Calculated properties

RbSm2Ag3Se5 in Cmcm | r²SCAN+rVV10 | mean vibrational wavenumber of the Rb sublattice 69 cm^-1 | mean vibrational wavenumber of the Ag sublattice 82 cm^-1 | mean vibrational wavenumber of the Sm sublattice 101 cm^-1 | mean vibrational wavenumber of the Se sublattice 138 cm^-1
AgCuSc2O4 in P-6m2 | DFT-r2SCAN | m*_DOS (electrons) 1.2 m₀ | 300 K effective density of conduction-band states NC 3.3e+19 cm⁻³ | energy difference between the first and second conduction bands 1.38 eV | effective mass of a hole (m*h) 3.8 m₀ | hole DOS mass mdh 9.6 m₀ | hole effective density of states (Nv) at 300 K 7.5e+20 cm⁻³